Compound, Symmetry, Functional, Result
Bi1 Na1 S1 Te1, "R3m, #160", r2SCAN+rVV10, unit cell volume (hexagonal axes) 332.2 Å³; number of atoms in the cell 12
Hg1 Mg1 O3 Zn1, "P2/m, #10", r2SCAN, unit cell volume 142.9 Å³; number of formula units Z 2